perovskite samarium chromite by rev-vdW-DF2 (remark: 4f moments left out) -> spin magnetic moment of Cr 2.23 μB
CsScNpSe5 (Cmcm) by r²SCAN+rVV10 shifted to the HSE06 gap -> RI at 589 nm (along a) 2.87, refractive index along the b axis at 589 nm 2.94, index of refraction along c at a wavelength of 589 nm 3.23
KZnAs (P63/mmc), holes by r²SCAN with spin–orbit coupling (remark: The undoped crystal's own electrons and holes change the coefficient by 10 μV/K or more up to 10¹⁸ per cm³ at 900 K, and the second set's often at heavier doping and lower temperature too. Those values hang on the gap, and on giving electrons and holes the same relaxation time. r2SCAN usually makes a gap too narrow. HSE06 gives these bands a gap of 1.15 eV) -> maximum S²σ/τ at 300 K for abs(S) ≥ 100 μV/K 5.0 ×10¹⁰ W/(m K² s)
RbZnO (Immm) by r²SCAN with spin–orbit coupling -> r2SCAN+SOC band gap 1.28 eV
Ta3NbSe3S3 (Pm) by BEEF-vdW -> V/N 20 Å3/atom
Na2AgP (Cmcm) by HSE06 -> theoretical band gap 1.3 eV
Tl2FeIrO6 (R-3) by HSE06 -> theoretical smallest valence-to-conduction band separation at the same k-point 0.37 eV
HgTe (F-43m) by r²SCAN0 -> theoretical band gap 0.6 eV [experiment: band gap = 0.0 eV (300 K)]